Computed values

Task: estimate the r2SCAN result for Ti6Zn2CN [Fm-3m, #225].
Answer: ħω_p 3.31 eV, r.m.s. Fermi speed 3.04 ×10⁵ m/s, electrical resistivity times electron MFP 14.2 ×10⁻¹⁶ Ω m² and current spin polarisation P -7 %

Task: estimate the r2SCAN result for Ta2Ni3Ga [P63/mmc].
Answer: ħω_p 3.11 eV, r.m.s. Fermi speed 2.18 ×10⁵ m/s, electrical resistivity times electron MFP 13.0 ×10⁻¹⁶ Ω m², lowest plasma frequency ωp 2.99 eV, largest principal value of ωp 3.35 eV and resistivity scaling figure of merit ρλ for the best axis 12.2 ×10⁻¹⁶ Ω m²

Q: What does r2SCAN give for HgIn8 [I4/mmm, #139]?
A: The ħω_p is 9.21 eV, the r.m.s. Fermi speed is 14.3 ×10⁵ m/s, the electrical resistivity times electron MFP is 8.69 ×10⁻¹⁶ Ω m², the lowest plasma frequency ωp is 9.13 eV, the largest principal value of ωp is 9.38 eV and the resistivity scaling figure of merit ρλ for the best axis is 8.37 ×10⁻¹⁶ Ω m².

Q: What does r2SCAN give for CaYIn4O8 [R3m]?
A: The ħω_p is 2.44 eV, the r.m.s. Fermi speed is 5.62 ×10⁵ m/s, the electrical resistivity times electron MFP is 47.5 ×10⁻¹⁶ Ω m², the lowest plasma frequency ωp is 2.25 eV, the largest principal value of ωp is 2.79 eV and the resistivity scaling figure of merit ρλ for the best axis is 37.7 ×10⁻¹⁶ Ω m².